According to DFT-r2SCAN, YCe in R-3m (remark: another spin order may be lower) has a total spin moment per formula unit of 1.31 μB. According to r²SCAN+rVV10, BeCdTe2 in Pna2_1 has a total spin moment per formula unit of 0.00 μB. At the DFT-r2SCAN level, Co9NdSi4 in I4/mcm (remark: 4f moments left out) shows a total spin moment per formula unit of 10.12 μB. According to DFT-PBEsol, Cu7MnAs4 in Amm2 (remark: another spin order may be lower) has a total spin moment per formula unit of 3.21 μB. At the DFT-r2SCAN level, Fe2MnS4 in Pmn2_1 shows a total spin moment per formula unit of 0.00 μB. At the DFT-PBEsol level, Pt5Pd4Fe2Mn in Pmm2 (remark: another spin order may be lower) shows a total spin moment per formula unit of 13.03 μB. At the DFT-r2SCAN level, LaTaO4 (lanthanum tantalate) in C2/c shows a total spin moment per formula unit of 0.00 μB. At the DFT-r2SCAN level, SrRu2Sb2 in I4/mmm shows a total spin moment per formula unit of 0.00 μB.